First-principles data

Within a calculation of masses (PBEsol's bands fitted to HSE06's, without spin-orbit coupling), ZrSeS2 (P21/m, #11) (carriers: electrons) is found to have a smallest principal electron effective mass (HSE06) of 0.18 m_e, a maximum eigenvalue of the electron effective mass tensor at the HSE06 level of 2.83 m_e, a density of states effective mass for electrons mde with the HSE06 hybrid functional of 0.91 m_e, an assured DOS mass md* for electrons from HSE06 of 0.72 m_e, an electron Fermi-surface complexity factor calculated with the HSE06 hybrid functional of 3.4 and an assured HSE06 conduction-band complexity factor of 3.1.